DFT results

1. PrPt2O4 (I41/a, #88): GGA-PBE unit cell volume 371.3 Å³, number of formula units Z 4
2. WZ AlAs: DFT-LDA cell volume 89.90 Å³, number of atoms in the cell 4, volume per atom 22.48 Å³
3. Ga19P7Se13 (Cm, #8): r2SCAN+rVV10 volume of the conventional unit cell (Z = 2) 1785 Å³
4. CdSnS2 (P4mm, #99): DFT-LDA unit cell volume 89.44 Å³, number of formula units Z 1, volume per atom 22.36 Å³
5. RbC2O4F (P4/mbm): r²SCAN unit cell volume (Z = 2) 278.6 Å³, volume per atom 17.41 Å³
6. K5AuO2I2 (Pbam, #55): r2SCAN+rVV10 unit cell volume 542.4 Å³, number of atoms in the cell 20, volume per atom 27.12 Å³
7. ScInY2N4 (C2/m, #12): optB88-vdW cell volume 214.8 Å³, number of formula units Z 2
8. Pb3SnTe4 (C2/m, #12): GFN1-xTB (tight binding) volume of the conventional unit cell (Z = 2) 460.2 Å³